According to r2SCAN+U+rVV10, Sr3CuO2(O2)2 (P21/c) has a largest site-resolved magnetic moment of 0.57 μB, a net magnetization of 0.00 T and a magnetic energy difference ΔE = E_other − EFM (lowest-energy other order) of -153 meV per magnetic atom.
At the r2SCAN level, Sr2EuCu3O7 (Pmmm) shows a largest site-resolved magnetic moment of 6.02 μB, a net magnetization of 0.00 T, a Fermi-level spin polarization magnitude of 0.00 % and a magnetic energy difference ΔE = E_other − EFM (lowest-energy other order) of -37 meV per magnetic atom.
According to r2SCAN+U, MnSnGeO6 (Pna21) has a largest site-resolved magnetic moment of 2.57 μB, a net magnetization of 0.00 T and a magnetic energy difference ΔE = E_other − EFM (lowest-energy other order) of -2 meV per magnetic atom.
According to r2SCAN+U+rVV10, the cesium sodium molybdenum bromide Cs2NaMoBr6 (Fm-3m) has a largest site-resolved magnetic moment of 2.31 μB, a net magnetization of 0.00 T and a magnetic energy difference ΔE = E_other − EFM (lowest-energy other order) of -3 meV per magnetic atom.
At the r2SCAN level, the Ti-Au-Al compound TiAuAl (P63/mmc) shows a largest site-resolved magnetic moment of 0.81 μB, a net magnetization of 0.00 T, a Fermi-level spin polarization magnitude of 0.00 % and a magnetic energy difference ΔE = E_other − EFM (lowest-energy other order) of -13 meV per magnetic atom.
At the r2SCAN+U level, the sodium copper gallium oxide Na2CuGaO4 (P2/m) shows a largest site-resolved magnetic moment of 0.97 μB, a net magnetization of 0.00 T and a magnetic energy difference ΔE = E_other − EFM (lowest-energy other order) of -21 meV per magnetic atom.
At the r2SCAN level, the V-W-Cu compound VWCu2 (P-3) (remark: the magnetic order is undecided) shows a largest site-resolved magnetic moment of 1.60 μB, a net magnetization of 0.02 T and a Fermi-level spin polarization magnitude of 3 %.
According to r2SCAN+U, the chromium titanium fluoride CrTi2F9 (C2) has a largest site-resolved magnetic moment of 2.38 μB, a net magnetization of 0.07 T and a magnetic energy difference ΔE = E_other − EFM (lowest-energy other order) of -18 meV per magnetic atom.
At the r2SCAN level, ScMn6Si6 (P6/mmm) shows a largest site-resolved magnetic moment of 2.20 μB, a net magnetization of 0.00 T, a Fermi-level spin polarization magnitude of 0.00 % and a magnetic energy difference ΔE = E_other − EFM (lowest-energy other order) of -11 meV per magnetic atom.
According to r2SCAN, the Co-Ni-Be compound CoNi4Be8 (I-42m) has a largest site-resolved magnetic moment of 1.40 μB, a net magnetization of 0.00 T, a Fermi-level spin polarization magnitude of 0.00 % and a magnetic energy difference ΔE = E_other − EFM (lowest-energy other order) of -5 meV per magnetic atom.
According to r2SCAN+rVV10, the scandium telluride Sc2Te (C2/m) has a largest site-resolved magnetic moment of 0.44 μB, a net magnetization of 0.00 T, a Fermi-level spin polarization magnitude of 0.00 % and a magnetic energy difference ΔE = E_other − EFM (lowest-energy other order) of -21 meV per magnetic atom.
At the r2SCAN+U level, Mn2V3O8 (Pca21) shows a largest site-resolved magnetic moment of 4.10 μB, a net magnetization of 1.05 T and a magnetic energy difference ΔE = E_other − EFM (lowest-energy other order) of 1 meV per magnetic atom.